At the r²SCAN level, Ba3La2(CO3)5F2 [C2/m] shows a mean Bader charge on barium atoms of 1.71 e, a mean Bader charge on lanthanum atoms of 2.30 e, a mean Bader charge on carbon atoms of 2.35 e, a mean Bader charge on oxygen atoms of -1.32 e and a mean Bader charge on fluorine atoms of -0.83 e. According to r²SCAN, La₂MnNiSi₄ [Amm2] has a mean Bader charge on lanthanum atoms of 1.44 e, a mean Bader charge on manganese atoms of 0.37 e, a mean Bader charge on nickel atoms of -0.44 e and a mean Bader charge on silicon atoms of -0.70 e. According to r²SCAN, MnPdGe [P6̄2m] has a mean Bader charge on manganese atoms of 0.86 e, a mean Bader charge on palladium atoms of -0.61 e and a mean Bader charge on germanium atoms of -0.25 e. At the r2SCAN+rVV10 level, La5SnSb4 [I4/m] shows a mean Bader charge on lanthanum atoms of 1.55 e, a mean Bader charge on tin atoms of -1.46 e and a mean Bader charge on antimony atoms of -1.57 e. At the r²SCAN level, HfCuAl [Imm2] shows a mean Bader charge on hafnium atoms of 1.34 e, a mean Bader charge on copper atoms of -1.83 e and a mean Bader charge on aluminum atoms of 0.48 e. According to r²SCAN, In3Ga7 [C2/m] has a mean Bader charge on indium atoms of 0.18 e and a mean Bader charge on gallium atoms of -0.08 e. According to r²SCAN, CaPd₂AsP [I4/mmm] has a mean Bader charge on calcium atoms of 1.46 e, a mean Bader charge on palladium atoms of -0.36 e, a mean Bader charge on arsenic atoms of -0.16 e and a mean Bader charge on phosphorus atoms of -0.58 e. At the r²SCAN level, Ce₂CuMnS₅ [Cmc2₁] shows a mean Bader charge on cerium atoms of 1.91 e, a mean Bader charge on copper atoms of 0.55 e, a mean Bader charge on manganese atoms of 1.28 e and a mean Bader charge on sulfur atoms of -1.13 e. At the r2SCAN+rVV10 level, V₄MoSe₁₀ [R3m] shows a mean Bader charge on vanadium atoms of 1.36 e, a mean Bader charge on molybdenum atoms of 1.07 e and a mean Bader charge on selenium atoms of -0.65 e. According to r²SCAN, KCuZnS₂ [Cmme] has a mean Bader charge on potassium atoms of 0.85 e, a mean Bader charge on copper atoms of 0.35 e, a mean Bader charge on zinc atoms of 0.91 e and a mean Bader charge on sulfur atoms of -1.06 e. According to r2SCAN+rVV10, C₁₄H₁₄N₁₂O₆Zn [P1̄] has a mean Bader charge on zinc atoms of 1.39 e, a mean Bader charge on carbon atoms of 0.77 e, a mean Bader charge on oxygen atoms of -1.26 e, a mean Bader charge on nitrogen atoms of -0.70 e and a mean Bader charge on hydrogen atoms of 0.28 e. At the r²SCAN level, V₄Cr₃ [R3̄m] shows a mean Bader charge on vanadium atoms of 0.31 e and a mean Bader charge on chromium atoms of -0.41 e.